Calculated properties

## gahnite (zinc aluminate)
a search for surface states (r²SCAN) results
theoretical total extent of surface states into the band gap: 1.15 eV
theoretical energy by which filled surface states extend into the bandgap: 0.45 eV
theoretical extension of empty surface states into the gap from the conduction band edge: 0.70 eV